compound & space group & functional & interband part of Im ε(ω) at a photon energy of 0.5 eV & interband part of Im ε(ω) at a photon energy of 0.75 eV & interband part of Im ε(ω) at a photon energy of 1 eV & interband part of Im ε(ω) at a photon energy of 1.25 eV & interband part of Im ε(ω) at a photon energy of 1.5 eV & interband part of Im ε(ω) at a photon energy of 2 eV \\
\hline
rhombohedral BaPd₂Au & R-3m, no. 166 & r2SCAN meta-GGA & 4.7 & 5.5 & 11 & 11 & 9.9 & 8.4 \\